{"formula": "polar orthorhombic hafnium oxide", "sg": "Pca21", "case": "silicon–scandium complex (Si_Hf–Sc_Hf)", "xc": "HSE", "remark": "the host may rearrange around Sc_Hf–Si_Hf(+2); another spin is within 0.1 eV", "defect magnetic moment μ in the q = +2 state [μ_B]": 3}